Calculated properties

formula  symmetry  theory  first-shell ⟨d⟩ at the Ta site [Å]
HfTaO4  C2/m  r2SCAN meta-GGA  1.934